formula; space group; system; theory; remark; result
monoclinic strontium dialuminate; C2/c; F dopant on an O site, site 4e at 0 0.47 0.25, in the growth that favours it most; r2SCAN with HSE06 band edges; further charges may be stable; "formation energy in the +1 charge state with the Fermi level at the valence band maximum -2.81 eV; formation energy in the -1 charge state with the Fermi level at the valence band maximum 7.39 eV"
cubic Ca₃In₂Si₃O₁₂; Ia3̄d; Li dopant on a Ca site, in the growth that favours it most; r2SCAN with HSE06 band edges; further charges may be stable; "formation energy in the +1 charge state with the Fermi level at the valence band maximum 2.72 eV; formation energy in the 0 charge state with the Fermi level at the valence band maximum 1.86 eV; formation energy in the -1 charge state with the Fermi level at the valence band maximum 3.56 eV"